Crystal	Symmetry	Theory	Volume-normalised absorption cross-section of a small spherical particle in water over 400–700 nm [μm²/μm³]	Volume-normalised absorption cross-section of a small spherical particle in water over 700–1350 nm [μm²/μm³]
PtRbGe2	Cmcm	r²SCAN	22	6.2
Ti2NbAlB8	P6/mmm	r²SCAN	14	4.8
Sc2Ir5P2	P4/mmm	r²SCAN	10	3.2
Ti6P2O	C2/m	r²SCAN	15	4.9
Rh9Sr2B6	P6/mmm	r²SCAN	21	5.9
Bi3In2La	Cmmm	r2SCAN+rVV10	12	2.7
Y2MgInC	P4/mmm	r²SCAN	16	9.2
CaMg2Cu	P4/nmm	r²SCAN	24	2.7
RhNiGe2	Pmn2_1	r²SCAN	12	3.5
SnAuAg2Se4	I-42m	r2SCAN+rVV10	13	11
AgCu8Ca3	R3m	r²SCAN	29	3.6
PtTe2I	C2/m	r2SCAN+rVV10	14	6.4
FeMn2V	F-43m	r²SCAN	13	7.7
Au4Cu2Pd3	C2/m	r²SCAN	21	5.3
Bi2In6Rh	P-62m	r2SCAN+rVV10	11	3.0
Zn3Y2	Immm	r²SCAN	27	5.3
Ca2C2At	C2/c	r²SCAN	8.7	14
La3Zn8Ga3	C2/m	r²SCAN	15	3.8
In5Ni2Zr2Hf2	P2/m	r²SCAN	13	4.6
Zn2Pd3Sr3	Cmcm	r²SCAN	27	6.7
IrYGe	Pnma	r²SCAN	12	5.5
La2Cu2P3	C2/m	r²SCAN	12	3.5
Al3NiLa	Pnma	r²SCAN	13	5.0
CaIr2	P63/mmc	r²SCAN	13	3.6